* tetragonal MgBeTe2 (I-42d): r2SCAN+rVV10 density ρ 4.37 g cm⁻³, energy above the convex hull of competing phases 38 meV per atom, cohesive energy per atom 3.38 eV per atom
* hexagonal Sc12Mn5C15 (P-62m): DFT (r2SCAN) DOS(EF) 0.38 per eV per atom
* orthorhombic SrSeO4 (Cmcm), temperature: 300 K: DFT (r2SCAN) 100 × F_cubic/F_harmonic at classical thermal displacements 16
* PbBe4SSe4 (I-4m2), on the lattice of CdBe4SSe4: DFT (r2SCAN) minimum optical phonon frequency ω_min at the Γ point (imaginary modes negative) -27.08 cm^-1
* cubic In3AlP4 (P-43m), v_P center, growth conditions giving the lowest defect formation energy: r2SCAN with HSE06 band edges (remark: further charges may be stable) formation energy at the VBM for charge state -3 8.10 eV
* rhombohedral GeSi7 (R3m): DFT (r2SCAN) incompressibility 94 GPa
* monoclinic Sc3RhC4 (C2/m): r2SCAN with spin–orbit coupling (remark: The undoped crystal's own electrons and holes change the coefficient by 10 μV/K or more up to 10²¹ per cm³ at 300 K, up to 10²¹ at 600 K and up to 10²¹ at 900 K, and the second set's often at heavier doping and lower temperature too. Those values hang on the overlap, and on giving electrons and holes the same relaxation time. r2SCAN can close a real gap) intrinsic carrier concentration at room temperature 6.7e+20 cm⁻³, intrinsic carrier concentration at 600 K 8.6e+20 cm⁻³, intrinsic carrier concentration at 900 K 1.1e+21 cm⁻³
* Th5Np3S8 (R-3m): DFT (r2SCAN) saturation magnetisation μ_0M_s 0.37 T, P(EF) 14 %
* ZrBaON glass (31.7 at.% Zr, 5.6 at.% Ba, 50.2 at.% O and 12.5 at.% N): r2SCAN+rVV10 (remark: a learned potential made the glass) density ρ 5.56 g cm⁻³
* hexagonal PtAg3 (P6_3/mmc), input structure in space group P63/mmc: hybrid DFT (HSE06) formation enthalpy 0.12 eV per atom
* monoclinic Bi3Te2Se2 (C2/m): r2SCAN+rVV10 elastic tensor component C11 44.7 GPa, elastic tensor component C12 22.4 GPa, elastic tensor component C13 20.7 GPa, elastic tensor component C22 40.9 GPa, elastic tensor component C23 25.9 GPa, elastic tensor component C33 59.4 GPa
* Y6Sb5Se (C2/m): r2SCAN+rVV10 Y 4d orbital occupancy per atom 2.0, Sb 5s orbital occupancy per atom 1.5, centroid of the occupied Sb 5s PDOS (EF = 0) -9.62 eV, Sb 5p orbital occupancy per atom 3.9, centroid of the occupied Sb 5p PDOS (EF = 0) -2.74 eV, Se 4p orbital occupancy per atom 4.7
* rhombohedral Cs4U3PuS8 (R-3m): r2SCAN+rVV10 calculated Eg 0.00 eV
* NaK2Cl3 (I4/mmm): DFT-PBEsol V/N 27.9 Å³ per atom
* rhombohedral Pb5S2Se2Te (R3m): DFT-PBEsol (remark: without LO-TO splitting) highest Γ-point phonon frequency 218 cm^-1
* HfWCr (Imma): DFT (r2SCAN) elastic tensor component C44 95.3 GPa, elastic tensor component C55 86.2 GPa, elastic tensor component C66 78.8 GPa
* cubic HfIrCuAl(110) slab (F-43m), t_film = 6.6 Å: hybrid DFT (HSE06) calculated Eg 0.00 eV
* orthorhombic Rb2PbO3 (Pnma), Sb_Pb center, growth conditions giving the lowest defect formation energy: r2SCAN with HSE06 band edges (remark: further charges may be stable) formation energy at the VBM for charge state +1 -1.68 eV
* hexagonal ZnS: LAK calculated Eg 3.04 eV; vs measured: band gap = 3.91 eV (2H, 2 K, gap at Gamma)
* L21 Fe2TiAl, double counting: fixed, bands: pbesol, kelvin: 600: PBEsol+DMFT at 600 K with a fixed double counting, paramagnetic gap in the paramagnetic DMFT spectral function 0.0 eV, DMFT mass enhancement 1/Z 1.52, DMFT electronic specific heat coefficient per formula unit 20.5 mJ/(mol K²), largest dynamically screened local magnetic moment along a single axis in the paramagnetic phase (DMFT) 0.44 μ_B, maximum root-mean-square z component of the instantaneous local moment in DMFT 1.73 μ_B
* rhombohedral Mg2AlTaO6 (R3), constrained to the Mg2ScTaO6 lattice: hybrid DFT (HSE06) calculated Eg 5.87 eV
* olivine-type CaYbInS4, temperature: 300 K: r2SCAN+rVV10 κph 3.5 W/(m·K), kL (no isotope scattering) 3.5 W/(m·K), lattice thermal conductivity κL for 100 nm grains 2.0 W/(m·K), lattice contribution to the thermal diffusivity 2.3 mm²/s, volumetric specific heat at constant volume 1.51 MJ/(m³ K), anharmonic phonon linewidth as a percentage of phonon frequency (weighted by heat capacity) 1.6
* monoclinic RbCuCrF6 (C2): r2SCAN+U net magnetization 0.00 μ_B/atom
* hexagonal LiGaGe (P6_3mc): DFT (r2SCAN) incompressibility 61 GPa